DFT results

Within r²SCAN, PaIrIn (space group Pnma) (no spin) is found to have a density of 13.86 g/cm^3, a cohesive energy (E_coh) of 5.97 eV per atom and a Fermi-level density of states of 1.198 per eV per atom. Within r²SCAN+rVV10, Rb3Sb7 (space group R-3) is found to have a density of 4.04 g/cm^3 and a cohesive energy (E_coh) of 2.53 eV per atom. As measured, Li3Bi (Fm-3m) has a density of 5.06 g/cm³. Within r²SCAN, Li3Bi (space group P3m1) is found to have a density of 4.79 g/cm^3, an energy above the convex hull of competing phases of 22 meV per atom and a cohesive energy (E_coh) of 2.36 eV per atom. Within r²SCAN, NaLiO2 (space group P6_3/mmc) is found to have a density of 2.56 g/cm^3, an energy above the convex hull of competing phases of -28 meV per atom and a cohesive energy (E_coh) of 3.48 eV per atom. YBi2O4I (space group P4/mmm) was studied in r²SCAN, where its density equals 7.83 g/cm^3, its energy above the convex hull of competing phases equals -58 meV per atom and its cohesive energy (E_coh) equals 4.76 eV per atom. Measurements on PtGeSe (Pca21) find a density of 10.57 g/cm³ (X-ray density). Within r²SCAN+rVV10, PtGeSe (space group P2_13) is found to have a density of 10.46 g/cm^3, an energy above the convex hull of competing phases of 21 meV per atom and a cohesive energy (E_coh) of 4.90 eV per atom. Within r²SCAN, CsAuAs (space group Cmce) is found to have a density of 6.69 g/cm^3, an energy above the convex hull of competing phases of -42 meV per atom and a cohesive energy (E_coh) of 2.93 eV per atom. Measurements on Cs2Cd3Te4 (phase not stated) find a density of 5.54 g/cm³. Cs2Cd3Te4 (space group Ibam) was studied in r²SCAN+rVV10, where its density equals 5.42 g/cm^3 and its cohesive energy (E_coh) equals 2.60 eV per atom. In the lab, Cu3(AsO4)2 (monoclinic, P21/c) shows a density of 5.16 g/cm³. Cu3(AsO4)2 (space group P-1) was studied in r²SCAN, where its density equals 5.04 g/cm^3, its energy above the convex hull of competing phases equals -20 meV per atom and its cohesive energy (E_coh) equals 4.17 eV per atom. BaYFe4O7 (space group C2) was studied in r²SCAN+U, where its density equals 5.21 g/cm^3 and its energy above the convex hull of competing phases equals 41 meV per atom. Within r²SCAN, FeVO3 (space group R-3) is found to have a density of 5.16 g/cm^3, an energy above the convex hull of competing phases of 0 meV per atom, a cohesive energy (E_coh) of 5.76 eV per atom and a Fermi-level density of states of 0.21 per eV per atom. Be2VN3 (space group Cmc2_1) was studied in r²SCAN, where its density equals 3.55 g/cm^3, its energy above the convex hull of competing phases equals 44 meV per atom and its cohesive energy (E_coh) equals 5.53 eV per atom. Within r²SCAN+rVV10, HfNCl (space group R-3m) is found to have a density of 7.46 g/cm^3, an energy above the convex hull of competing phases of -159 meV per atom and a cohesive energy (E_coh) of 6.46 eV per atom. Na2Ca2N (space group R-3m) was studied in optB86b-vdW, where its density equals 1.67 g/cm^3, its energy above the convex hull of competing phases equals 3 meV per atom and its Fermi-level density of states equals 0.37 per eV per atom. CrZr6I12 (space group R-3) was studied in r²SCAN+rVV10, where its density equals 5.46 g/cm^3, its energy above the convex hull of competing phases equals 1 meV per atom and its cohesive energy (E_coh) equals 4.00 eV per atom. BaMg2Ag4Si2 (space group P4/mmm) was studied in r²SCAN, where its density equals 6.20 g/cm^3, its energy above the convex hull of competing phases equals 31 meV per atom, its cohesive energy (E_coh) equals 3.16 eV per atom and its Fermi-level density of states equals 0.28 per eV per atom. Within r²SCAN, Na2Pd2O3 (space group P-1) is found to have a density of 5.76 g/cm^3 and a cohesive energy (E_coh) of 3.74 eV per atom. TaNbSn (space group I4/mmm) was studied in r²SCAN, where its density equals 10.92 g/cm^3, its energy above the convex hull of competing phases equals 94 meV per atom, its cohesive energy (E_coh) equals 5.89 eV per atom and its Fermi-level density of states equals 0.49 per eV per atom. Within r²SCAN, Sc2OsB (space group R-3m) is found to have a density of 7.70 g/cm^3, a cohesive energy (E_coh) of 5.56 eV per atom and a Fermi-level density of states of 0.41 per eV per atom. Cs5Fe2P4 (space group C2) was studied in r²SCAN, where its density equals 3.75 g/cm^3, its energy above the convex hull of competing phases equals 61 meV per atom, its cohesive energy (E_coh) equals 2.78 eV per atom and its Fermi-level density of states equals 0.30 per eV per atom. Pd5Tl2Bi (space group P4/mmm) was studied in r²SCAN, where its density equals 13.09 g/cm^3, its energy above the convex hull of competing phases equals 131 meV per atom, its cohesive energy (E_coh) equals 3.51 eV per atom and its Fermi-level density of states equals 0.64 per eV per atom. Measurements on SiO2 (phase not stated) find a cohesive energy of 6.25 eV per atom (from heats of formation and atomization). Measurements on SiO2 (α-tridymite) find a density of 2.26 g/cm³. SiO2 (space group R-3) was studied in r²SCAN, where its density equals 1.86 g/cm^3 and its cohesive energy (E_coh) equals 6.46 eV per atom. Experimentally, CaCO3 (R-3c) has a cohesive energy of 2850 kJ/mol (standard enthalpy of atomization). Experimentally, CaCO3 (calcite, R-3c) has a density of 2.72 g/cm³. Within PBE, CaCO3 (space group P2_1/m) is found to have a density of 2.74 g/cm^3, an energy above the convex hull of competing phases of 33 meV per atom and a cohesive energy (E_coh) of 6.07 eV per atom. Within r²SCAN+rVV10, Ca2Cl3 (space group P6_3mc) is found to have a density of 2.55 g/cm^3, an energy above the convex hull of competing phases of 45 meV per atom and a cohesive energy (E_coh) of 4.16 eV per atom.